DFT results

Task: estimate the r2SCAN+rVV10 result for CuCrP2S6 (#14).
Answer: ΔE_hull 0.0 meV atom⁻¹, cohesive energy 3.85 eV per atom and mass density 3.12 g/cm^3

Task: estimate the DFT (r2SCAN) result for Ca2Pt3InSi4 (#115) (remark: metallic, and in good metals electrons carry most of the heat).
Answer: bulk/shear modulus ratio 3.06, speed of sound (longitudinal) 4.64 km s⁻¹, transverse acoustic velocity 2.21 km s⁻¹, Debye sound velocity v_D 2.49 km s⁻¹, θ_D 281 K and amorphous limit of the lattice thermal conductivity 0.73 W m⁻¹ K⁻¹

Task: estimate the optB88-vdW result for karelianite (V2O3) (under biaxial strain of +2% in the (11-20) plane).
Answer: net magnetization 0.44 μB per atom

Q: What does DFT (r2SCAN) give for BaAlNpO6 (#149)?
A: The electron eff. mass (ab plane) is 28 m_0 and the c-axis electron effective mass is 17 m_0.

Q: What does r2SCAN+rVV10 give for a (10-11)-oriented surface of Sc2MgO (#166)?
A: The work function Φ is 3.45 eV.

Task: estimate the DFT (r2SCAN) result for Zr2NiSn (#11).
Answer: 4d-projected local density of states at the Fermi level per eV per zirconium atom 0.93, 3d-projected local density of states at the Fermi level per eV per nickel atom 0.50, 5s-projected local density of states at the Fermi level per eV per tin atom 0.015 and 5p-projected local density of states at the Fermi level per eV per tin atom 0.24

Q: What does r2SCAN+U give for NaAc2WO6 (R-3)?
A: The magnetic polarization J is 0.083 T.

Q: What does hybrid DFT (HSE06) give for a (011)-oriented surface of Mg2C3 (#58) (Mg termination above C, from the bulk band edges)?
A: The surface EA is 1.42 eV.